Task: estimate the HSE06 result for Nb2LaO6Cl (Pnma).
Answer: calculated least direct gap 4.15 eV and calculated band gap with spin-orbit coupling 4.14 eV

Task: estimate the HSE06 result for FeCa4O5 (C2/m).
Answer: calculated band gap 3.45 eV